First-principles data

trigonal YGdF6 (#147)
functional: r2SCAN
cell volume V (Z = 2): 219.5 Å³
volume per atom: 13.72 Å³

orthorhombic PtIrFeV (#47)
functional: MACE-MPA-0 (machine-learned potential)
cell volume V: 54.68 Å³
number of formula units Z: 1